KMgNaTe2 [I-4m2, tetragonal]
functional: DFT-r2SCAN
unit cell volume (10 atoms): 340.2 Å³

CaGaSiH [P3m1]
functional: DFT-PBEsol
cell volume (4 atoms): 65.97 Å³

YbLu3Co8 [P-4m2]
functional: MACE-MPA-0 (machine-learned potential)
volume of the conventional unit cell (Z = 1): 178.5 Å³

ordered Sn0.5Ge0.4Si0.1 [Imm2, orthorhombic]
functional: N12
unit cell volume: 564.8 Å³
number of atoms in the cell: 20
volume per atom: 28.24 Å³

ordered Zn0.5Cd0.5O [P-4m2, tetragonal]
functional: DFT-PBE
conventional cell volume: 57.71 Å³
number of atoms in the cell: 4

AsBa2FO4 [Pnnm, orthorhombic]
functional: DFT-r2SCAN
conventional cell volume (32 atoms): 555.8 Å³
volume per atom: 17.37 Å³

lutetium stannate [C2/m, monoclinic]
functional: SevenNet-l3i5 (machine-learned potential)
cell volume (Z = 2): 347.4 Å³

GeZr2 [P4/nmm, tetragonal]
functional: HSE12s
cell volume V (Z = 2): 120.4 Å³

CuFe5O8 [F-43m, cubic]
functional: r2SCAN+U
unit cell volume: 599.8 Å³
number of formula units Z: 4

hexagonal Cu5Gd
functional: MACE-MPA-0 (machine-learned potential)
unit-cell volume (Z = 1): 92.28 Å³
volume per atom: 15.38 Å³

AgGaHg2S4 [I-42m, tetragonal]
functional: DFT-r2SCAN
unit cell volume (Z = 2): 379.5 Å³
volume per atom: 23.72 Å³

Ag2Cl6RuTl [R-3, rhombohedral]
functional: r2SCAN+rVV10
unit cell volume (hexagonal axes, Z = 3): 773.1 Å³

GaIn2P3 [P3m1, trigonal]
functional: DFT-PBE
volume of the conventional unit cell (12 atoms): 294.9 Å³

I6In2LiTl3 [C2/m, monoclinic]
functional: r2SCAN+rVV10
volume of the conventional unit cell: 928.3 Å³
number of atoms in the cell: 24

Ge2PdRuSr [F222, orthorhombic]
functional: vdW-DF2
cell volume (20 atoms): 433.7 Å³

gallium(III) sulfide [Cmc21, orthorhombic]
functional: r2SCAN+rVV10
unit-cell volume (20 atoms): 431.2 Å³
volume per atom: 21.56 Å³

CaFeO6OsSr [P21, monoclinic]
functional: DFT-r2SCAN
unit cell volume (Z = 2): 235.8 Å³

witherite (barium carbonate) [Pnma, orthorhombic]
functional: DFT-PBE
volume of the conventional unit cell: 315.2 Å³
number of formula units Z: 4

Ag3Cl6Yb [P-1, triclinic]
functional: r2SCAN+rVV10
unit cell volume: 241.5 Å³
number of atoms in the cell: 10

HfTiNbN3 [Imm2]
functional: DFT-PBE
unit cell volume: 128.6 Å³
number of atoms in the cell: 12

Cl6CrCs2Sn [I4/mmm, tetragonal]
functional: r2SCAN+U+rVV10
volume of the conventional unit cell: 585.8 Å³
number of atoms in the cell: 20

Al3Cu3Pt2 [Pn-3m, cubic]
functional: DFT-r2SCAN
unit cell volume: 214.6 Å³
number of formula units Z: 2

Ga2O3Ta [P-1, triclinic]
functional: DFT-r2SCAN
unit-cell volume (48 atoms): 701.3 Å³

rock-salt tin telluride
functional: HISS+SOC
volume of the conventional unit cell (Z = 4): 254.3 Å³
volume per atom: 31.79 Å³

SSb3Se [Cmcm, orthorhombic]
functional: r2SCAN+D3(BJ)
conventional cell volume: 535.4 Å³
number of formula units Z: 4

SrCaAl2O5 [Cm]
functional: DFT-PBEsol
unit cell volume: 426.5 Å³
number of formula units Z: 4

iron monoboride [P-6m2, hexagonal]
functional: DFT (LDA)
unit-cell volume: 15.57 Å³
number of atoms in the cell: 2

PbSe3Sn3Te [Amm2, orthorhombic]
functional: DFT-PBEsol
unit-cell volume: 450.6 Å³
number of formula units Z: 2

Hf5O12Tl4 [P-3, trigonal]
functional: r2SCAN+rVV10
cell volume V (21 atoms): 330.1 Å³

Al5Mo [R-3c, rhombohedral]
functional: PET-OMAD-S (machine-learned potential)
cell volume V (hexagonal axes, 36 atoms): 546.0 Å³
volume per atom: 15.17 Å³

dysprosium monosulfide [Fm-3m, cubic]
functional: r2SCAN+rVV10
conventional cell volume: 165.3 Å³
number of atoms in the cell: 8

LiSbSn [P3m1, trigonal]
functional: rev-vdW-DF2
conventional cell volume (Z = 1): 81.64 Å³